[HSE06 hybrid DFT] KCu3O2 in P-3m1: total spin moment per formula unit = 0.00 μB
[OFR2] CoAu in P4/nmm (remark: another spin order may be lower): total magnetic moment per formula unit = 1.75 μ_B